Simulation summary

Lu-Mn-Ni-Cu compound LuMnNi3Cu (R3m, No. 160); r2SCAN; unit cell volume (hexagonal axes, Z = 3): 241.9 Å³
Hf-Co-Rh-Sn compound HfCoRhSn (F-43m, No. 216); r2SCAN; conventional cell volume: 259.0 Å³; number of formula units Z: 4; volume per atom: 16.19 Å³